First-principles data

Task: estimate the DFT-r2SCAN result for Re3Si4 (rhenium silicide) in I4/mmm, No. 139.
Answer: unit cell volume 181.9 Å³ and number of atoms in the cell 14